Formula; Space group; Functional; Remark; Result
PoAlGaS4; I-4; PET-MAD-S 1.6 (machine-learned potential); -; unit-cell volume (Z = 2) 342.9 Å³
Bi2ZnO6; C2; PET-MAD-S 1.6 (machine-learned potential); -; "unit-cell volume (18 atoms) 230.2 Å³; volume per atom 12.79 Å³"
RhTi3; Fm-3m; MACE-MPA-0 (machine-learned potential); not the ground state; "unit-cell volume 250.6 Å³; number of atoms in the cell 16"
Zn2HgBeSe4; R3m; PET-OMat-S+D3(BJ) (machine-learned potential); -; unit-cell volume (hexagonal axes, 24 atoms) 543.8 Å³
Co2La2S5; P-4m2; r2SCAN+rVV10; -; "unit-cell volume 200.6 Å³; number of formula units Z 1"
EuBCO (Cu3EuBa2O7); -; DFT (r2SCAN); -; "unit-cell volume (Z = 1) 173.9 Å³; volume per atom 13.38 Å³"
Pb3Cs2S4; R3; DFT (r2SCAN); -; "unit-cell volume (hexagonal axes, 27 atoms) 1093 Å³; volume per atom 40.49 Å³"
V2Bi24O41; P222; DFT (r2SCAN); -; "unit-cell volume (67 atoms) 1088 Å³; volume per atom 16.24 Å³"
GaCu2AuMg4; R-3m; HSEsol; -; "unit-cell volume (hexagonal axes) 394.1 Å³; number of atoms in the cell 24; volume per atom 16.42 Å³"
Cs3SbO4; P-43m; DFT (r2SCAN); -; unit-cell volume (Z = 1) 222.6 Å³
HfTaN; P3m1; DFT (r2SCAN); -; "unit-cell volume 42.78 Å³; number of atoms in the cell 3"
Al19Ni5Gd3; Cmcm; DFT (r2SCAN); -; unit-cell volume (108 atoms) 1740 Å³
NbTiSi2; Immm; PET-MAD-S 1.6 (machine-learned potential); -; unit-cell volume (8 atoms) 120.8 Å³
CdNa2O2; Pnc2; DFT (r2SCAN); -; unit-cell volume (Z = 4) 285.2 Å³
BaI2O6; C2/c; DFT (r2SCAN); -; "unit-cell volume 672.5 Å³; number of atoms in the cell 36"
NiCo2Fe2; I4mm; PET-OMat-S (machine-learned potential); -; "unit-cell volume 111.6 Å³; number of formula units Z 2"